DFT results

According to r²SCAN, tetragonal Ru5Ta2B2As (P4/mbm) has an optical absorption per unit volume of a small spherical particle in water between 400 and 700 nm of 7.3 μm²/μm³ and an optical absorption per unit volume of a small spherical particle in water between 700 and 1350 nm of 2.9 μm²/μm³.